First-principles data

Bi(AsF6)F2 (P21/m) by DFT-HSE06 -> calculated minimum direct energy gap 6.28 eV, bandgap calculated with spin–orbit coupling (SOC) 5.66 eV, calculated lowest direct bandgap including spin-orbit interaction 5.79 eV
Y₃ZnS₂ (Immm, no. 71) by DFT-r2SCAN -> shear modulus μ 48.1 GPa, modulus of elasticity 120 GPa, Poisson's ratio (μ) 0.25, mass density 4.90 g/cm³, bulk modulus 79.8 GPa, universal anisotropy index A^U 1.0